When tetragonal Mn₆FePt [No. 123] is calculated with r2SCAN, the Re(ε) at 633 nm is 3.9 and the imaginary part of the dielectric function at 633 nm is 21.
When monoclinic BaCaCu₈Sb₄ [No. 12] is calculated with r2SCAN, the density of states within about 0.4 eV of the Fermi energy is 0.356 states/eV per atom.